Calculated properties

Task: estimate the GGA-PBEsol result for B2 RuTi.
Answer: unit cell volume 28.34 Å³, number of atoms in the cell 2 and volume per atom 14.17 Å³

Q: What does BEEF-vdW give for SnTe₃ (No. 63)?
A: The unit cell volume (Z = 4) is 548.2 Å³ and the volume per atom is 34.27 Å³.

Q: What does SG4 give for AgGa₅Ru₄ (No. 123)?
A: The unit cell volume (10 atoms) is 139.1 Å³ and the volume per atom is 13.91 Å³.

Q: What does r²SCAN+rVV10 give for C₁₂H₁₁IO (No. 2)?
A: The unit cell volume (Z = 2) is 507.0 Å³.

Task: estimate the r²SCAN+rVV10 result for AgBi₃S₅ (No. 12).
Answer: unit cell volume (36 atoms) 879.5 Å³

Task: estimate the SevenNet-0 (machine-learned potential) result for Na₂Nb₅O₁₆Ta (No. 1).
Answer: unit cell volume (24 atoms) 308.2 Å³

Task: estimate the r²SCAN result for C₂MoTa (No. 123).
Answer: unit cell volume (Z = 1) 43.14 Å³

Q: What does PET-OMAD-S (machine-learned potential) give for SbSe₂Te₃ (No. 6)?
A: The unit cell volume is 168.5 Å³ and the number of formula units Z is 1.

Q: What does r²SCAN+D3(BJ)-ATM give for AgCs₄Cu₃Po₄ (No. 121)?
A: The unit cell volume is 834.9 Å³, the number of formula units Z is 2 and the volume per atom is 34.79 Å³.

Q: What does r²SCAN+rVV10 give for BPSe2S2 (P-4)?
A: The unit cell volume is 246.4 Å³, the number of formula units Z is 2 and the volume per atom is 20.53 Å³.

Q: What does r²SCAN give for AgCoRuScSr (No. 63)?
A: The unit cell volume is 826.0 Å³ and the number of formula units Z is 8.

Task: estimate the r²SCAN result for CuPt-ordered GaInP₂ (No. 160).
Answer: unit cell volume (hexagonal axes) 275.8 Å³ and number of formula units Z 3

Q: What does GGA-PBEsol give for Ir₂RuW (No. 63)?
A: The unit cell volume is 225.9 Å³ and the number of formula units Z is 4.

Q: What does MACE-MPA-0 (machine-learned potential) give for MoPt₈W (No. 83)?
A: The unit cell volume is 154.9 Å³ and the number of formula units Z is 1.

Q: What does MACE-MPA-0 (machine-learned potential) give for Mg2In6Ga (Immm)?
A: The unit cell volume is 444.0 Å³ and the number of formula units Z is 2.

Q: What does GAM give for tungsten semicarbide (No. 62)?
A: The unit cell volume is 146.0 Å³ and the number of atoms in the cell is 12.

Q: What does SevenNet-l3i5 (machine-learned potential) give for SnZnO2 (P3m1)?
A: The unit cell volume is 130.0 Å³ and the number of formula units Z is 2.

Q: What does TM give for In₂Sb (No. 194)?
A: The unit cell volume (6 atoms) is 154.5 Å³ and the volume per atom is 25.75 Å³.

Task: estimate the GGA-PBE result for vanadium(IV) oxide(B).
Answer: unit cell volume 275.1 Å³ and number of atoms in the cell 24

Task: estimate the vdW-DF-cx result for LaO₄Rb₂Y (No. 10).
Answer: unit cell volume 145.4 Å³ and number of formula units Z 1

Q: What does BLYP give for TiRhCu2 (I4/mmm)?
A: The unit cell volume is 112.5 Å³ and the number of atoms in the cell is 8.

Q: What does r²SCAN+rVV10 give for ClHK₂ (No. 123)?
A: The unit cell volume is 111.5 Å³ and the number of atoms in the cell is 4.

Task: estimate the GGA-PBE result for Rh2TiSn (Fm-3m).
Answer: unit cell volume (16 atoms) 256.6 Å³ and volume per atom 16.04 Å³

Task: estimate the MACE-MPA-0 (machine-learned potential) result for BiLa₄Mg₄O₂Sb₃ (No. 38).
Answer: unit cell volume (28 atoms) 675.2 Å³ and volume per atom 24.12 Å³